First-principles data

formula & space group & system & method & remark & result \\
\hline
Ag2Zn3F8 & C2/m & interstitial Zn, in the growth that favours it most & r2SCAN with HSE06 band edges & further charges may be stable & formation energy in the 0 charge state with the Fermi level at the valence band maximum 3.79 eV \\
HgBeS$_{2}$ & Pna2$_{1}$ & S vacancy, site 4a at 0.11 0.16 0.6, in the growth that favours it most & r2SCAN with HSE06 band edges & further charges may be stable & formation energy in the +2 charge state with the Fermi level at the valence band maximum -0.69 eV; formation energy in the +1 charge state with the Fermi level at the valence band maximum 0.90 eV; formation energy in the 0 charge state with the Fermi level at the valence band maximum 1.44 eV; formation energy in the -1 charge state with the Fermi level at the valence band maximum 3.96 eV; formation energy in the -2 charge state with the Fermi level at the valence band maximum 6.35 eV \\
Sr2NdTaO6 & P21/c & O vacancy, site 4e at 0.18 0.04 0.27, in the growth that favours it most & r2SCAN with HSE06 band edges & further charges may be stable & formation energy in the +2 charge state with the Fermi level at the valence band maximum -6.14 eV; formation energy in the +1 charge state with the Fermi level at the valence band maximum -2.63 eV; formation energy in the 0 charge state with the Fermi level at the valence band maximum 1.78 eV \\
NaPbB$_{5}$O$_{9}$ & P2$_{1}$/c & Fe atom occupying a Na lattice site, in the growth that favours it most & r2SCAN with HSE06 band edges & - & formation energy in the +2 charge state with the Fermi level at the valence band maximum -3.35 eV; formation energy in the +1 charge state with the Fermi level at the valence band maximum -1.77 eV; formation energy in the 0 charge state with the Fermi level at the valence band maximum 2.19 eV; formation energy in the -1 charge state with the Fermi level at the valence band maximum 7.42 eV; formation energy in the -2 charge state with the Fermi level at the valence band maximum 12.46 eV; formation energy in the -3 charge state with the Fermi level at the valence band maximum 18.04 eV \\
Cd$_{3}$Te$_{2}$Se & Cc & N atom occupying a Se lattice site, in the growth that favours it most & r2SCAN+rVV10 with HSE06 band edges & - & formation energy in the 0 charge state with the Fermi level at the valence band maximum 3.43 eV; formation energy in the -1 charge state with the Fermi level at the valence band maximum 3.48 eV \\
neodymium iodate (Nd(IO$_{3}$)$_{3}$) & P2$_{1}$/c & Ca atom occupying a Nd lattice site, in equilibrium with the phases into which the crystal would decompose & r2SCAN with HSE06 band edges & - & formation energy in the -1 charge state with the Fermi level at the valence band maximum 2.73 eV \\
M'-type yttrium tantalate & - & O vacancy, site 4g at 0.27 0.44 0.99, in the growth that favours it most & r2SCAN with HSE06 band edges & - & formation energy in the +2 charge state with the Fermi level at the valence band maximum -5.79 eV; formation energy in the +1 charge state with the Fermi level at the valence band maximum -2.11 eV; formation energy in the 0 charge state with the Fermi level at the valence band maximum 1.65 eV; formation energy in the -1 charge state with the Fermi level at the valence band maximum 6.59 eV; formation energy in the -2 charge state with the Fermi level at the valence band maximum 11.87 eV \\
Al$_{4}$Sb$_{3}$As & P-43m & Mg atom occupying an Al lattice site, in the growth that favours it most & r2SCAN+rVV10 with HSE06 band edges & - & formation energy in the -1 charge state with the Fermi level at the valence band maximum 1.12 eV \\
MgCdGe2As4 & I-4 & Er on Cd's site, in the growth that favours it most & r2SCAN+rVV10 with HSE06 band edges & - & formation energy in the +1 charge state with the Fermi level at the valence band maximum 1.37 eV; formation energy in the 0 charge state with the Fermi level at the valence band maximum 2.48 eV; formation energy in the -1 charge state with the Fermi level at the valence band maximum 3.93 eV \\
ZnInAlO$_{4}$ & Cmcm & Sn atom occupying an In lattice site, in the growth that favours it most & r2SCAN with HSE06 band edges & - & formation energy in the +1 charge state with the Fermi level at the valence band maximum -2.53 eV; formation energy in the 0 charge state with the Fermi level at the valence band maximum 0.77 eV \\
Sr$_{3}$Ga$_{3}$SbSi$_{2}$O$_{14}$ & P321 & Mn atom occupying a Ga lattice site, in the growth that favours it most & r2SCAN with HSE06 band edges & further charges may be stable & formation energy in the +4 charge state with the Fermi level at the valence band maximum -2.68 eV; formation energy in the +2 charge state with the Fermi level at the valence band maximum -3.22 eV; formation energy in the +1 charge state with the Fermi level at the valence band maximum -2.44 eV; formation energy in the -1 charge state with the Fermi level at the valence band maximum 4.13 eV; formation energy in the -2 charge state with the Fermi level at the valence band maximum 10.10 eV \\
aluminum nitride (AlN) & Fm-3m & antisite N on the Al sublattice, in the growth that favours it most & r2SCAN with HSE06 band edges & - & formation energy in the -4 charge state with the Fermi level at the valence band maximum 19.95 eV \\
RbSmMo2O8 & Pbcn & Mg on Sm's site, in the growth that favours it most & r2SCAN with HSE06 band edges & - & formation energy in the +1 charge state with the Fermi level at the valence band maximum 1.55 eV; formation energy in the 0 charge state with the Fermi level at the valence band maximum 1.71 eV; formation energy in the -1 charge state with the Fermi level at the valence band maximum 3.32 eV \\
double perovskite Sr$_{2}$CaMoO$_{6}$ & - & La atom occupying a Sr lattice site, in the growth that favours it most & r2SCAN with HSE06 band edges & further charges may be stable; Its formation energy is below zero at every Fermi level, so either the crystal takes up this defect in bulk, or a competing phase that would limit it isn't listed & formation energy in the +1 charge state with the Fermi level at the valence band maximum -3.37 eV; formation energy in the 0 charge state with the Fermi level at the valence band maximum -0.27 eV \\
orthorhombic perovskite LaTmO$_{3}$ & - & O self-interstitial, in the growth that favours it most & r2SCAN with HSE06 band edges & - & formation energy in the +2 charge state with the Fermi level at the valence band maximum 1.06 eV; formation energy in the +1 charge state with the Fermi level at the valence band maximum 1.18 eV; formation energy in the 0 charge state with the Fermi level at the valence band maximum 1.93 eV; formation energy in the -2 charge state with the Fermi level at the valence band maximum 6.26 eV \\
magnesium chloride diammoniate (Mg(NH$_{3}$)$_{2}$Cl$_{2}$) & C2/m & Pr atom occupying a Mg lattice site, in equilibrium with the phases into which the crystal would decompose & r2SCAN+rVV10 with HSE06 band edges & The perfect crystal gains by a distortion that a defect or a carrier set off in another calculation, so it is probably unstable at 0 K, and these numbers are for the undistorted form & formation energy in the +1 charge state with the Fermi level at the valence band maximum -2.26 eV; formation energy in the 0 charge state with the Fermi level at the valence band maximum 2.82 eV; formation energy in the -1 charge state with the Fermi level at the valence band maximum 9.30 eV \\
ScAlTeO6 & P-31c & Ce on Sc's site, in the growth that favours it most & r2SCAN with HSE06 band edges & - & formation energy in the +1 charge state with the Fermi level at the valence band maximum -2.06 eV; formation energy in the 0 charge state with the Fermi level at the valence band maximum 1.28 eV; formation energy in the -2 charge state with the Fermi level at the valence band maximum 10.49 eV \\
BaAl$_{4}$O$_{7}$ & Pmn2$_{1}$ & Ba vacancy, in the growth that favours it most & r2SCAN with HSE06 band edges & - & formation energy in the +2 charge state with the Fermi level at the valence band maximum 4.27 eV; formation energy in the -1 charge state with the Fermi level at the valence band maximum 6.09 eV; formation energy in the -2 charge state with the Fermi level at the valence band maximum 8.34 eV \\
defect chalcopyrite zinc thiogallate & - & Li atom occupying a Zn lattice site, in the growth that favours it most & r2SCAN with HSE06 band edges & further charges may be stable & formation energy in the +3 charge state with the Fermi level at the valence band maximum 1.88 eV; formation energy in the +1 charge state with the Fermi level at the valence band maximum 2.04 eV; formation energy in the 0 charge state with the Fermi level at the valence band maximum 1.23 eV; formation energy in the -1 charge state with the Fermi level at the valence band maximum 1.88 eV \\
YCuTe$_{2}$ & P3m1 & I atom occupying a Te lattice site, site 1b at 1/3 2/3 0.75, in the growth that favours it most & r2SCAN+rVV10 with HSE06 band edges & - & formation energy in the +1 charge state with the Fermi level at the valence band maximum 0.46 eV; formation energy in the 0 charge state with the Fermi level at the valence band maximum 1.56 eV \\
chalcopyrite silver gallium telluride & - & Ga self-interstitial, in the growth that favours it most & r2SCAN+rVV10 with HSE06 band edges & - & formation energy in the +1 charge state with the Fermi level at the valence band maximum 1.14 eV; formation energy in the 0 charge state with the Fermi level at the valence band maximum 2.37 eV; formation energy in the -1 charge state with the Fermi level at the valence band maximum 3.85 eV \\
Ba$_{2}$GeTe$_{2}$Se$_{2}$ & P2$_{1}$/m & Fe atom occupying a Ge lattice site, in the growth that favours it most & r2SCAN+rVV10 with HSE06 band edges & - & formation energy in the +1 charge state with the Fermi level at the valence band maximum 0.50 eV; formation energy in the 0 charge state with the Fermi level at the valence band maximum 0.38 eV; formation energy in the -1 charge state with the Fermi level at the valence band maximum 0.94 eV; formation energy in the -4 charge state with the Fermi level at the valence band maximum 6.00 eV \\
BiSbS$_{3}$ & Pnma & Bi vacancy, in the growth that favours it most & r2SCAN+rVV10 with HSE06 band edges & - & formation energy in the +3 charge state with the Fermi level at the valence band maximum -0.34 eV; formation energy in the +2 charge state with the Fermi level at the valence band maximum 0.28 eV; formation energy in the +1 charge state with the Fermi level at the valence band maximum 0.42 eV; formation energy in the 0 charge state with the Fermi level at the valence band maximum 1.70 eV; formation energy in the -1 charge state with the Fermi level at the valence band maximum 2.26 eV; formation energy in the -2 charge state with the Fermi level at the valence band maximum 3.63 eV \\
CaCuP & P6$_{3}$/mmc & Si atom occupying a P lattice site, in the growth that favours it most & r2SCAN with HSE06 band edges & further charges may be stable & formation energy in the -1 charge state with the Fermi level at the valence band maximum 0.12 eV \\
rutile tin dioxide & - & Pb atom occupying a Sn lattice site, in the growth that favours it most & r2SCAN with HSE06 band edges & - & formation energy in the 0 charge state with the Fermi level at the valence band maximum 1.01 eV \\
Cu$_{2}$CdSiTe$_{2}$Se$_{2}$ & Fmm2 & Al atom occupying a Si lattice site, in the growth that favours it most & r2SCAN+rVV10 with HSE06 band edges & - & formation energy in the 0 charge state with the Fermi level at the valence band maximum 0.80 eV; formation energy in the -1 charge state with the Fermi level at the valence band maximum 0.84 eV \\
Bi2MgSe4 & R-3m & Pb on Bi's site, in the growth that favours it most & r2SCAN+rVV10 with HSE06 band edges & - & formation energy in the 0 charge state with the Fermi level at the valence band maximum 0.58 eV; formation energy in the -1 charge state with the Fermi level at the valence band maximum 0.59 eV \\
podlesnoite (BaCa$_{2}$(CO$_{3}$)$_{2}$F$_{2}$) & - & Nd atom occupying a Ca lattice site, in the growth that favours it most & r2SCAN with HSE06 band edges & - & formation energy in the +1 charge state with the Fermi level at the valence band maximum -3.03 eV; formation energy in the 0 charge state with the Fermi level at the valence band maximum 2.35 eV; formation energy in the -1 charge state with the Fermi level at the valence band maximum 6.36 eV \\
AgIn(SO$_{4}$)$_{2}$ & C2/m & antisite In on the Ag sublattice, in the growth that favours it most & r2SCAN with HSE06 band edges & further charges may be stable & formation energy in the 0 charge state with the Fermi level at the valence band maximum 3.20 eV \\
indium gallium zinc oxide (ZnInGaO$_{4}$) & Cmcm & Mn atom occupying a Zn lattice site, in the growth that favours it most & r2SCAN with HSE06 band edges & - & formation energy in the +3 charge state with the Fermi level at the valence band maximum -2.33 eV; formation energy in the +2 charge state with the Fermi level at the valence band maximum -2.24 eV \\
epsilon-silver vanadium oxide & - & Sr atom occupying an Ag lattice site, in equilibrium with the phases into which the crystal would decompose & r2SCAN with HSE06 band edges & - & formation energy in the +1 charge state with the Fermi level at the valence band maximum -0.88 eV; formation energy in the 0 charge state with the Fermi level at the valence band maximum 0.99 eV \\
Ge3SeS2 & P21/m & F on Se's site, in the growth that favours it most & r2SCAN+rVV10 with HSE06 band edges & - & formation energy in the +1 charge state with the Fermi level at the valence band maximum 0.55 eV; formation energy in the -1 charge state with the Fermi level at the valence band maximum 1.59 eV \\